Computed values

According to r2SCAN+rVV10, Al₇Sb₅Te₃ (space group R3m) has a volume of the unit cell (hexagonal axes) of 1349 Å³ and a number of formula units Z of 3.